When AuPdBa5 [#15] is calculated with DFT-r2SCAN, the ρλ product along the least favorable axis is 101 ×10⁻¹⁶ Ω m² and the transport spin polarisation is 3 %. When Cu2Pd6Ti [#12] is calculated with DFT-r2SCAN, the ρλ product along the least favorable axis is 23.2 ×10⁻¹⁶ Ω m². We ran DFT-r2SCAN on Ti3GeC [#62] and found that its ρλ product along the least favorable axis is 52.7 ×10⁻¹⁶ Ω m². We ran DFT-r2SCAN on PtRhCr [#107] and found that its ρλ product along the least favorable axis is 18.4 ×10⁻¹⁶ Ω m². When In3Au2AgY2Ba [#38] is calculated with DFT-r2SCAN, the ρλ product along the least favorable axis is 37.2 ×10⁻¹⁶ Ω m². We ran DFT-r2SCAN on ZnIr2Rh6 [#12] and found that its ρλ product along the least favorable axis is 9.96 ×10⁻¹⁶ Ω m². When NbFeAl2 [P4/mmm] is calculated with DFT-r2SCAN, the ρλ product along the least favorable axis is 24.7 ×10⁻¹⁶ Ω m². When Cu3PdLa2P4 [#115] is calculated with DFT-r2SCAN, the ρλ product along the least favorable axis is 55.5 ×10⁻¹⁶ Ω m². When Ta6EuO16 [#38] is calculated with DFT-r2SCAN, the ρλ product along the least favorable axis is 715 ×10⁻¹⁶ Ω m² and the transport spin polarisation is -16 %. We ran DFT-r2SCAN on CrCu3Te3S [#160] and found that its ρλ product along the least favorable axis is 57.3 ×10⁻¹⁶ Ω m². We ran DFT-r2SCAN on Rh9Y2Ba [#166] and found that its ρλ product along the least favorable axis is 13.9 ×10⁻¹⁶ Ω m². When AuTiZr2C [#123] is calculated with DFT-r2SCAN, the ρλ product along the least favorable axis is 23.7 ×10⁻¹⁶ Ω m².